Computed values

Within r2SCAN+rVV10, NdTlTe2 (R-3m, no. 166) (T = 300 K) is found to have a cubic force at classical thermal amplitudes (% of harmonic) of 23, a 4ph percentage of the scattering rate of heat-carrying modes of 16 and a Wigner coherence term as a percentage of total κL of 6.
LaGeS3 (P21/c) was studied in an optimally tuned hybrid (PBE-based, with a spin-orbit correction), where its offset of the lowest direct gap above the band gap, calculated with the optimally tuned hybrid equals 0.26 eV.
Within r2SCAN+U fit to orders, MnBeO2 (Pna21, no. 33) (transition: Néel) is found to have a MFA antiferromagnetic transition temperature T_N by energy-mapping analysis of 579 K, a Weiss temperature θ from a fit to spin-configuration energies of -658 K, a magnon band width W_mag (fit to spin configurations) of 61 meV and a spin-wave velocity vsw from exchange constants fitted to different magnetic orders of 18.9 km/s.
Within HSE06, Al2MgTe4 (I-4, no. 82) is found to have a calculated direct gap Eg^dir of 2.98 eV.
Within r²SCAN, CsBiNb2O7 (Pmc21) (at 300 K) is found to have a κL,a of 1.0 W/mK, a lattice thermal conductivity κl in the b direction of 2.3 W/mK and a lattice thermal conductivity along [001] of 2.3 W/mK.
Within r²SCAN, ZnAuPdNb (P4mm, no. 99) is found to have an interband ε2 at 0.5 eV of 92, an interband ε2 at 0.75 eV of 44, an interband ε2 at 1 eV of 35, an interband ε2 at 1.25 eV of 31, an interband ε2 at 1.5 eV of 26 and an interband ε2 at 2 eV of 16.
PdNi3Hf3As4 (Pm, no. 6) was studied in HSE06, where its calculated band gap Eg equals 0.0 eV.
Within r2SCAN+rVV10, KHfCl14 (P1) is found to have a hole effective mass along a direction 2° from [01−1] of 2.4 mₑ, a hole effective mass along a direction 20° from [1−1−1] of 9.9 mₑ and a hole effective mass at 30 degrees from the direction perpendicular to the bc plane of 28 mₑ.
Within r2SCAN shifted to the HSE06 gap, CuAg2SrF6 (P21/c, no. 14) is found to have a refractive index at 589 nm for light polarized at 59° to a of 1.58, a nb(589 nm) of 1.61 and a refractive index n for 589 nm light polarised at 29° to the c axis of 1.61.
amorphous Al65Ta28Hf7 oxide was studied in r²SCAN (remark: a learned potential made the glass), where its total dielectric constant (electronic + ionic) equals 10.062.
Within HSE06+SOC, hole carriers in NbAg3S4 (P-43m, no. 215) is found to have a S (300 K, doping 1e+18 cm⁻³) of 556 μV K⁻¹, a S (300 K, doping 1e+19 cm⁻³) of 364 μV K⁻¹, a S (300 K, doping 1e+20 cm⁻³) of 200 μV K⁻¹ and a S (300 K, doping 1e+21 cm⁻³) of 73 μV K⁻¹.
ordered Ta0.5Nb0.5SiAs (P4mm, no. 99) was studied in r²SCAN, where its DOS at EF with SOC equals 0.20 per eV per atom.
Within r2SCAN+rVV10, K4FrBr5 (Immm, no. 71) is found to have a hull distance of 35 meV atom⁻¹, a calculated density of 3.38 g/cm3 and a ΔHf (incl. SOC) of -1.945 eV/atom.
Sn3IrLa3Ge2 (P-62m, no. 189) was studied in r²SCAN, where its ΔHf equals -0.8 eV/atom.
ZnAgRuLa2 (P21/m, no. 11) was studied in r²SCAN, where its electric field gradient Vzz at Ru equals -15.4 ×10²¹ V/m², its ruthenium electric field gradient (EFG) asymmetry parameter equals 0.19, its magnitude of e²qQ/h at the Ru site equals 171 MHz, its highest-frequency Ru NQR line equals 51.0 MHz, its electric field gradient Vzz at Ag equals 6.27 ×10²¹ V/m² and its silver electric field gradient (EFG) asymmetry parameter equals 0.52.
Within r2SCAN+SOC, GeTe2 (I-42d) is found to have a spin splitting of the valence band of 42 meV, a linear-in-k valence-band spin-splitting parameter of 0.64 eV Å and a conduction band spin-splitting energy of 17 meV.